Calculations on PtZrGe<sub>2</sub> (P4/nmm) with r²SCAN yield a cell volume (Z = 2) of 139.1 Å³.
With SevenNet-l3i5 (machine-learned potential), we obtain for Ta4Ti2C3 (P31m) a cell volume (9 atoms) of 124.2 Å³.
Calculations on Mg2VTaN4 (P2/m) with r²SCAN yield a cell volume of 80.08 Å³, a number of formula units Z of 1 and a volume per atom of 10.01 Å³.
Calculations on NbRu (P4/mmm) with r²SCAN yield a cell volume (2 atoms) of 31.54 Å³.
Calculations on Sn<sub>4</sub>ZnSeTe<sub>4</sub> (I4mm) with PET-MAD-S 1.6 (machine-learned potential) yield a cell volume (Z = 2) of 599.3 Å³.
With r²SCAN, we obtain for NiPb<sub>2</sub>TeO<sub>6</sub> (C2/m) a cell volume (20 atoms) of 253.6 Å³.
Calculations on CdBa<sub>2</sub> (C2/m) with r²SCAN yield a cell volume of 283.1 Å³, a number of formula units Z of 2 and a volume per atom of 47.18 Å³.
With r2SCAN0, we obtain for ThSrI<sub>6</sub> (R-3) a cell volume (hexagonal axes, Z = 3) of 1134 Å³.
With r²SCAN, we obtain for FeTi<sub>4</sub> (I4/m) a cell volume of 155.4 Å³, a number of atoms in the cell of 10 and a volume per atom of 15.54 Å³.
With GGA-PBEsol, we obtain for Er<sub>2</sub>Ba<sub>2</sub>O<sub>5</sub> (C2/m) a cell volume (18 atoms) of 300.9 Å³ and a volume per atom of 16.72 Å³.
Calculations on KH3TeO4 (Pna21) with r2SCAN+rVV10 yield a cell volume (Z = 4) of 479.5 Å³.
With HSE06, we obtain for ZrLuSi<sub>2</sub> (Amm2) a cell volume (Z = 2) of 149.1 Å³.